Within HSE06 with spin–orbit coupling, orthorhombic La4N2S3 (Pnnm) is found to have an undoped electrical conductivity over relaxation time along the a axis at 900 K of 5.7e-05 ×10¹⁸ per Ω m s, a relaxation-time-normalized electrical conductivity of the undoped crystal parallel to the b axis at 900 K of 1.7e-05 ×10¹⁸ per Ω m s and a c-axis electrical conductivity per relaxation time σ/τ of the undoped material at 900 K of 4.4e-05 ×10¹⁸ per Ω m s.